Computed values

| compound | space group | method | electronic DOS at the Fermi energy [per eV per atom] |
|---|---|---|---|
| triclinic KNaMnSe<sub>3</sub> | P-1 | r2SCAN+rVV10 | 0.22 |
| monoclinic Sr<sub>8</sub>PdGe<sub>2</sub> | C2/m | r²SCAN | 0.44 |